Calculated properties

* Ga2AlP2Sb (I-4m2): revTPSS orientationally averaged effective hole mass (harmonic average) 0.184 m_e
* ScInN2 (R-3m), +3.6% shear, axes [0001] and [1-100]: DFT-PBEsol (remark: doubtful) orientationally averaged effective hole mass (harmonic average) 0.401 m_e
* In2Ga2SeTe3 (Fmm2), +3% biaxial strain in the (100) plane, other dimensions held: DFT-PBE orientationally averaged effective hole mass (harmonic average) 0.411 m_e, E_strain 5.561 meV per atom, average in-plane stress (tensile positive) 0.887 GPa
* PbTi2SnO6 (P4/mmm), at 3 GPa: DFT-PBEsol orientationally averaged effective hole mass (harmonic average) 0.370 m_e
* ScAlN2 (R3m), +1% [1-100] uniaxial strain, lateral dimensions fixed: DFT-PBEsol (remark: doubtful) orientationally averaged effective hole mass (harmonic average) 2.159 m_e
* CaCN2 (R-3m), at 8 GPa: DFT-PBEsol orientationally averaged effective hole mass (harmonic average) 0.747 m_e, stiffness matrix element C11 132.2 GPa, stiffness matrix element C12 70.14 GPa, stiffness matrix element C13 94.87 GPa, stiffness matrix element C33 279.9 GPa
* KScTi2O6 (Amm2), at the lattice parameters of KScZr2O6: DFT-PBE orientationally averaged effective hole mass (harmonic average) 1.857 m_e
* KMgYN2 (P-4m2), external pressure of 3 GPa: TPSS (remark: doubtful) orientationally averaged effective hole mass (harmonic average) 2.563 m_e
* In4TeSeS2 (R3m), +3.38% shear strain between [1-100] and [0001]: PBE+D3(BJ) (remark: doubtful: the gap is so narrow that the bands may be inverted) orientationally averaged effective hole mass (harmonic average) 0.679 m_e
* trizinc tellurate (R3): DFT-PBE orientationally averaged effective hole mass (harmonic average) 1.921 m_e
* zinc-blende CdS (F-43m), -1.2% biaxial strain in the (001) plane: WC orientationally averaged effective hole mass (harmonic average) 0.265 m_e, E_strain 1.104 meV per atom, average in-plane stress (tensile positive) -0.591 GPa [expt.: unstrained CdS (P63mc): hole mass = 0.8 m_e (300 K)]
* zinc germanium dinitride (R-3m): DFT-PBEsol orientationally averaged effective hole mass (harmonic average) 0.619 m_e, arithmetic mean of the Voigt and Reuss shear moduli 101.0 GPa, Hill-averaged Young's modulus 262.0 GPa, stiffness matrix element C11 443.9 GPa, stiffness matrix element C12 129.5 GPa
* Al3PAs2 (P3m1): DFT-PBEsol orientationally averaged effective hole mass (harmonic average) 0.274 m_e, arithmetic mean of the Voigt and Reuss shear moduli 41.26 GPa, Hill-averaged Young's modulus 105.0 GPa, stiffness matrix element C11 139.9 GPa, stiffness matrix element C12 49.67 GPa
* ScAgSe2 (P-3m1), -0.75% biaxial strain in the (0001) plane: DFT (LDA) (remark: doubtful: the gap is so narrow that the bands may be inverted) orientationally averaged effective hole mass (harmonic average) 0.229 m_e
* GeSiAs2O (Cc), (100)-plane biaxial strain: -3.6%, cell clamped out of plane: DFT-PBEsol orientationally averaged effective hole mass (harmonic average) 0.387 m_e, E_strain 10.09 meV per atom, average in-plane stress (tensile positive) -2.329 GPa
* antifluorite dilithium oxide, (001)-plane biaxial strain: +2%, cell clamped out of plane: mBJ orientationally averaged effective hole mass (harmonic average) 1.691 m_e